According to r2SCAN, Mg₂Ag₂Zn₃ intermetallic [C2/m, No. 12] has a hyperbolic spectral bandwidth Δ(ħω) of 0.00 eV and an interband ε_2 averaged over 800–2500 nm of 41. According to LDA, BaSn2 [P63/mmc] has a formation energy from the elements of -0.67 eV per atom. According to r2SCAN, KClO₃ [Pnma, No. 62] has an n-type DOS effective mass of 8.2 m0, an effective DOS N_c (T = 300 K) of 5.9e+20 per cm³, an energy of the next conduction band above the lowest one of 0.00 eV, a m_h* of 11 m0, a valence-band density-of-states effective mass of 20 m0 and a 300 K effective density of valence-band states N_V of 2.3e+21 per cm³. At the r2SCAN level, Ca₂Pd₃Al₅ intermetallic [Ibam, No. 72] shows a Bader partial charge averaged over Ca sites of 1.37 e, a Bader partial charge averaged over Pd sites of -2.51 e and a Bader partial charge averaged over Al sites of 0.96 e. At the r²SCAN+rVV10 and HSE06 level, the cesium iron sulfide CsFe₂S₃ [Cmcm, No. 63] shows a static dielectric constant ε_0 of 7.6. According to PBEsol, GeSi₈C [R3m, No. 160] has a density of states within about 0.2 eV of the Fermi energy of 0.089 states/eV per atom, a VRH shear modulus G of 56.79 GPa, a Hill Young's modulus E_H of 142.4 GPa, a C11 of 163.0 GPa, a C12 of 60.61 GPa and a C13 of 50.10 GPa. According to EV93, Mg2LuAu2Ga2 [R-3m] (on the lattice of Mg2ScAu2Ga2) has a density of states within about 0.2 eV of the Fermi energy of 0.357 states/eV per atom. At the r²SCAN+U level, the (001) surface of CaFe3O5 [Cmcm] (ending in CaO over O and, on the other side, ending in O over Fe) shows a mean surface energy γ of 1.43 J/m^2 and an average tensile surface stress (τ_11 + τ_22)/2 of -1.2 N/m. According to PBEsol, RuCoPt2Al6 [P3m1] has a formation energy from the elements of -0.70 eV per atom. According to r2SCAN, the yttrium scandium gallium nitride Y₂ScGaN [P4/mmm, No. 123] has an unscreened plasma energy of the conduction electrons of 3.13 eV, a minimum unscreened ħω_p over polarizations of 3.07 eV, a position of the lowest plasmon resonance of 0.67 eV, an interband absorption onset energy of 0.82 eV, a transparency window width above the plasmon energy of 0.16 eV and a total solar absorptance of an opaque surface of 51 %. According to r²SCAN+rVV10, CsIBr₆ [C2/m, No. 12] has a ΔE(VB1–VB2) of 0.03 eV. At the r²SCAN with HSE06 band edges level, the point defect Fᵢ in zinc platinum fluoride ZnPtF₆ [R3̄, No. 148] (remark: further charges may be stable) shows a ZPL position for electron capture by a center of charge 0 of 1.90 eV, a relaxation energy for electron capture in charge state 0 of 0.87 eV, an average phonon energy for electron capture in charge state 0 of 49 meV, a lower-bound estimate of the Huang–Rhys parameter S for electron trapping in charge state 0 of 17.6, a classical barrier height E_b for radiationless electron capture at defect charge 0 of 0.30 eV and a peak photon energy emitted if electron capture by the 0 charge state is radiative of 1.03 eV. At the HSE06 level, Ra₂VO₂N₂H [Pnma, No. 62] shows a calculated smallest direct gap of 4.44 eV. At the HSE06 level, SnGeSi₄ [P3m1, No. 156] (remark: doubtful) shows a calculated electronic band gap of 0.25 eV. According to r2SCAN, Zr₃Co intermetallic [Cmcm, No. 63] has a theoretical density of 6.93 g/cm^3, a formation energy with respect to competing phases of 24 meV/atom, a crystal binding energy relative to isolated atoms of 5.58 eV per atom and a D(E_F) of 0.99 per eV per atom. In the lab, it shows a density of 7.07 g/cm³ (PuBr3 (BRe3) type). According to r2SCAN, the (112̄4) surface plane of potassium zinc phosphide KZnP [P6₃/mmc, No. 194] has a surface energy per unit area of 0.52 J/m^2.